K2NaGa3Te6 in C2/m
functional: r²SCAN
unit cell volume: 722.6 Å³
number of formula units Z: 2

Yb2Ni21B6 in Fm-3m
functional: r²SCAN
unit cell volume (116 atoms): 1176 Å³